Computed values

| Formula | Space group | Case | Theory | Result |
|---|---|---|---|---|
| CuPdO2 | Pmna, orthorhombic | temperature: 300 | HSE06 | 4ph share of the total scattering rate of heat-carrying phonons at room temperature (HSE06 phonon BTE) 8.1 %; phonon mean free path at 50% cumulative lattice thermal conductivity at room temperature (BTE, HSE06) 199.8 nm; Δκ_L/κ_L from natural to isotopically pure composition (HSE06, 300 K) 7.0 % |
| LuAl3C3 | Pbca, orthorhombic | temperature: 300 | HSE06 | 4ph share of the total scattering rate of heat-carrying phonons at room temperature (HSE06 phonon BTE) 15.4 %; phonon mean free path at 50% cumulative lattice thermal conductivity at room temperature (BTE, HSE06) 14.9 nm |